{"formula": "Sc2CaO4", "sg": "No. 62", "xc": "a fit to the RPA's screening (on r2SCAN's bands)", "range-separation parameter [Å⁻¹]": 1.46}